First-principles data

At the DFT (PBEsol) level, Mg4InGaSb2N8 in Pm shows a lowest optical phonon frequency at Γ (imaginary shown as negative) of 92.10 cm⁻¹.